## FeScGaAlN4 in P3m1, No. 156
DFT-r2SCAN results
unit-cell volume: 178.9 Å³
number of formula units Z: 2

## Sr2Bi2O5 in Pnma, No. 62
DFT-r2SCAN results
unit-cell volume: 682.6 Å³
number of formula units Z: 4